Computed values

With HSE06, we obtain for CuPt-ordered InGaP2 (space group R3m) a κ_L along the highest-κ_L direction (BTE, HSE06, 300 K) of 50.86 W/mK.